First-principles data

1. HgBa2O2Cl2 [C2/m, no. 12], against: GaAs: DD-RSH-CAM bandgap calculated with the DD-RSH-CAM functional 6.80 eV